Compound; Symmetry; Method; Remark; Magnetic moment per formula unit [μB]
AlNi6Ge; P4/mmm; r2SCAN; -; 1.29
MoCoSrN3; Cc; r2SCAN; -; 0.00
Zr3Ca2Li5N7; R3m; PBEsol; -; 0.00
C5H10N2Cl2; Pbcn; r²SCAN+D4; -; 0.00
V2MgO6; R-3; r2SCAN; -; 0.00
Au6Pd5Ni; Immm; r2SCAN; -; 0.00
KVSe2; R3m; PBE; another spin order may be lower; 2.0
Fe3AlO6; R3; r2SCAN; -; 5.0